Q: What does GGA-PBEsol give for rocksalt lanthanum monoselenide (LaSe)?
A: The mean linear thermal expansion coefficient at 300 K is 10.72 10⁻⁶/K, the mean Grüneisen parameter at 300 K is 1.682, the heat capacity at constant pressure at 300 K is 49.86 J/(mol K) and the entropy at 298.15 K is 79.78 J/(mol K).
Experiment gives it a heat capacity of 11.757 cal/(mol K) (298 K) and a standard entropy of 19.4 cal/(mol K) (298 K).